Simulation summary

GaAlN2 (R3m) | GGA-PBEsol | v_t (polycrystal): 4.848 km s⁻¹ | Debye characteristic temperature from elastic data: 722.7 K